Simulation summary

* orthorhombic copper metagermanate in Pmma, Cu 2p XPS peak, reference: copper, in space group 225: r2SCAN (remark: Divalent Cu's line probably comes out about 2 eV too low, so even the shift's sign may be wrong) ΔBE (initial-state contribution) -0.83 eV